DFT results

crystal	space group	theory	result
Na2HgS2O8	No. 15	DFT (r2SCAN)	nearest neighbours (S–O) 1.47 Å; nearest neighbours (Hg–O) 2.28 Å; nearest neighbours (Na–O) 2.35 Å
ULuBa2O6	No. 225	r²SCAN+U	nearest neighbours (U–O) 2.15 Å; nearest neighbours (Lu–O) 2.19 Å; nearest neighbours (Ba–O) 3.07 Å
CuNpO2(TeO3)2	P-1	r²SCAN+U+rVV10	nearest neighbours (Te–O) 1.88 Å; nearest neighbours (Np–O) 1.89 Å; nearest neighbours (Cu–O) 1.93 Å
NbW2	I4/mmm	DFT (r2SCAN)	nearest neighbours (W–W) 2.74 Å; nearest neighbours (Nb–W) 2.80 Å
barium cobalt vanadate (BaCo2V2O8)	No. 148	r²SCAN+U	nearest neighbours (V–O) 1.66 Å; nearest neighbours (Co–O) 2.07 Å; nearest neighbours (Ba–O) 2.96 Å
Fe2TaTi3	No. 123	DFT (r2SCAN)	nearest neighbours (Ti–Fe) 2.54 Å; nearest neighbours (Ti–Ta) 2.90 Å
MoTa2Hf	No. 71	DFT (r2SCAN)	nearest neighbours (Ta–Mo) 2.72 Å; nearest neighbours (Hf–Mo) 2.88 Å
RuCu2TlCl8	No. 2	r²SCAN+U+rVV10	nearest neighbours (Cu–Cl) 2.23 Å; nearest neighbours (Ru–Cl) 2.28 Å; nearest neighbours (Tl–Cl) 3.10 Å
Ga2Mg2S5	No. 164	r²SCAN+rVV10	nearest neighbours (Ga–S) 2.18 Å; nearest neighbours (Mg–S) 2.52 Å
Na4Al3Si3O12(BH4)	P-43n	DFT (r2SCAN)	nearest neighbours (H–B) 1.22 Å; nearest neighbours (Si–O) 1.62 Å; nearest neighbours (Al–O) 1.74 Å; nearest neighbours (Na–O) 2.33 Å
OsAlCaO6	No. 163	DFT (r2SCAN)	nearest neighbours (Os–O) 1.88 Å; nearest neighbours (Al–O) 1.89 Å; nearest neighbours (Ca–O) 2.38 Å
PdPrSb	No. 194	DFT (r2SCAN)	nearest neighbours (Pd–Sb) 2.65 Å; nearest neighbours (Pr–Pd) 3.35 Å
Cs8I4Cl3F	R-3m	r²SCAN+rVV10	nearest neighbours (Cs–F) 3.23 Å; nearest neighbours (Cs–Cl) 3.43 Å; nearest neighbours (Cs–I) 3.74 Å
MnRb2Cl2F4	No. 139	r²SCAN+U	nearest neighbours (Mn–F) 1.81 Å; nearest neighbours (Mn–Cl) 2.29 Å; nearest neighbours (Rb–F) 3.16 Å
MgBi2Se4	No. 166	r²SCAN+rVV10	nearest neighbours (Mg–Se) 2.77 Å; nearest neighbours (Bi–Se) 2.83 Å
SnCuRhNi	No. 216	DFT (r2SCAN)	nearest neighbours (Ni–Sn) 2.62 Å; nearest neighbours (Rh–Cu) 2.62 Å
Mg2Ba2B2TeO10	No. 64	DFT (r2SCAN)	nearest neighbours (B–O) 1.36 Å; nearest neighbours (Te–O) 1.91 Å; nearest neighbours (Mg–O) 2.09 Å; nearest neighbours (Ba–O) 2.64 Å
Sn4Cu8Sr3	No. 186	DFT (r2SCAN)	nearest neighbours (Cu–Cu) 2.49 Å; nearest neighbours (Cu–Sn) 2.71 Å; nearest neighbours (Sr–Cu) 3.26 Å
brownmillerite GaMnSr2O5	-	r²SCAN+U	nearest neighbours (Ga–O) 1.84 Å; nearest neighbours (Mn–O) 1.92 Å; nearest neighbours (Sr–O) 2.45 Å
ZrSnO4	Cmmm	DFT (r2SCAN)	nearest neighbours (Sn–O) 2.06 Å; nearest neighbours (Zr–O) 2.09 Å
Zr2Ir3Si5	Ibam	DFT (r2SCAN)	nearest neighbours (Ir–Si) 2.28 Å; nearest neighbours (Zr–Si) 2.90 Å
AsTe	No. 225	r²SCAN+rVV10	nearest neighbours (As–Te) 2.94 Å
Cu3NiMg4	No. 123	DFT (r2SCAN)	nearest neighbours (Mg–Cu) 2.66 Å; nearest neighbours (Mg–Ni) 2.66 Å
InYNa2Br6	No. 146	r²SCAN+rVV10	nearest neighbours (Y–Br) 2.79 Å; nearest neighbours (Na–Br) 2.89 Å; nearest neighbours (In–Br) 3.15 Å
NaMnICl2	P21/m	r²SCAN+U+rVV10	nearest neighbours (Mn–Cl) 2.41 Å; nearest neighbours (Mn–I) 2.71 Å; nearest neighbours (Na–Cl) 2.76 Å
SnRaK2Po4	No. 121	r²SCAN+rVV10	nearest neighbours (Sn–Po) 2.90 Å; nearest neighbours (K–Po) 3.52 Å; nearest neighbours (Ra–Po) 3.59 Å
CdAu2F8	P4/mcc	DFT (r2SCAN)	nearest neighbours (Au–F) 1.94 Å; nearest neighbours (Cd–F) 2.32 Å
ScNi4Ir	F-43m	DFT (r2SCAN)	nearest neighbours (Ni–Ni) 2.34 Å; nearest neighbours (Ni–Ir) 2.77 Å; nearest neighbours (Sc–Ni) 2.77 Å
In2Ba4O	No. 11	DFT (r2SCAN)	nearest neighbours (Ba–O) 2.47 Å; nearest neighbours (In–In) 2.94 Å
Ti2Mg3O7	No. 36	DFT (r2SCAN)	nearest neighbours (Ti–O) 1.89 Å; nearest neighbours (Mg–O) 2.00 Å
Co10HfY	No. 47	DFT (r2SCAN)	nearest neighbours (Co–Co) 2.36 Å; nearest neighbours (Hf–Co) 2.69 Å; nearest neighbours (Y–Co) 2.84 Å
akimotoite (MgSiO3)	R-3	DFT (r2SCAN)	nearest neighbours (Si–O) 1.76 Å; nearest neighbours (Mg–O) 1.99 Å